With r2SCAN with HSE06 band edges, we obtain for Al on Zr's site in BaZrO3 [I4/mcm] a zero phonon line (electron capture at charge 0) of 3.77 eV, a relaxation energy (electron capture at charge 0) of 1.18 eV, a mean phonon energy (electron capture at charge 0) of 51 meV, a lower bound on the Huang Rhys factor (electron capture at charge 0) of 23.0, a classical barrier to nonradiative capture (electron capture at charge 0) of 1.43 eV and an emission peak if radiative (electron capture at charge 0) of 2.59 eV. With r2SCAN with HSE06 band edges, we obtain for C on O's site in monoclinic Dy2O3 [C2/m] (site 2a at 0 0 0) a zero phonon line (hole capture at charge -1) of 2.90 eV, a relaxation energy (hole capture at charge -1) of 0.90 eV, a mean phonon energy (hole capture at charge -1) of 45 meV, a lower bound on the Huang Rhys factor (hole capture at charge -1) of 20.2, a classical barrier to nonradiative capture (hole capture at charge -1) of 1.11 eV and an emission peak if radiative (hole capture at charge -1) of 2.00 eV. With r2SCAN+rVV10 with HSE06 band edges, we obtain for V_{Se} in AgGa₂AsSe₂ [I4̄m2, #119] a zero phonon line (hole capture at charge -1) of 0.63 eV, a relaxation energy (hole capture at charge -1) of 0.20 eV, a mean phonon energy (hole capture at charge -1) of 20 meV, a lower bound on the Huang Rhys factor (hole capture at charge -1) of 9.8, a classical barrier to nonradiative capture (hole capture at charge -1) of 0.24 eV and an emission peak if radiative (hole capture at charge -1) of 0.44 eV. With r2SCAN with HSE06 band edges, we obtain for N_{O} in KTP-type KGeO(PO₄) (4a site at (0.11, 0.81, 0.53)) a zero phonon line (electron capture at charge 0) of 3.15 eV, a relaxation energy (electron capture at charge 0) of 1.47 eV, a mean phonon energy (electron capture at charge 0) of 84 meV, a lower bound on the Huang Rhys factor (electron capture at charge 0) of 17.6, a classical barrier to nonradiative capture (electron capture at charge 0) of 0.48 eV and an emission peak if radiative (electron capture at charge 0) of 1.68 eV. Calculations on Gaᵢ in Bi₂₅GaO₃₉ [P1, #1] with r2SCAN with HSE06 band edges (remark: further charges may be stable) yield a zero phonon line (hole capture at charge +1) of 1.91 eV, a relaxation energy (hole capture at charge +1) of 0.71 eV, a mean phonon energy (hole capture at charge +1) of 45 meV, a classical barrier to nonradiative capture (hole capture at charge +1) of 0.51 eV, an emission peak if radiative (hole capture at charge +1) of 1.20 eV and an emission width at 300 K (hole capture at charge +1) of 0.50 eV. With r2SCAN with HSE06 band edges, we obtain for F on O's site in forsterite (Mg2SiO4) [Pnma] (site 8d at 0.16 0.53 0.28) a zero phonon line (hole capture at charge -1) of 5.13 eV, a relaxation energy (hole capture at charge -1) of 1.86 eV, a mean phonon energy (hole capture at charge -1) of 67 meV, a lower bound on the Huang Rhys factor (hole capture at charge -1) of 27.9, a classical barrier to nonradiative capture (hole capture at charge -1) of 1.43 eV and an emission peak if radiative (hole capture at charge -1) of 3.27 eV. Calculations on Au on Ge's site in zinc-blende GeSi [F-43m] with r2SCAN with HSE06 band edges (remark: further charges may be stable) yield a zero phonon line (electron capture at charge 0) of 0.58 eV, a relaxation energy (electron capture at charge 0) of 0.19 eV, a mean phonon energy (electron capture at charge 0) of 33 meV, a lower bound on the Huang Rhys factor (electron capture at charge 0) of 5.8, a classical barrier to nonradiative capture (electron capture at charge 0) of 0.20 eV and an emission peak if radiative (electron capture at charge 0) of 0.39 eV. Calculations on O vacancy in Y6WO12 [R-3] (site 18f at 0.03 0.22 0.4) with r2SCAN with HSE06 band edges (remark: further charges may be stable) yield a zero phonon line (hole capture at charge +1) of 3.48 eV, a relaxation energy (hole capture at charge +1) of 0.93 eV, a mean phonon energy (hole capture at charge +1) of 75 meV, a lower bound on the Huang Rhys factor (hole capture at charge +1) of 12.4, a classical barrier to nonradiative capture (hole capture at charge +1) of 1.75 eV and an emission peak if radiative (hole capture at charge +1) of 2.55 eV.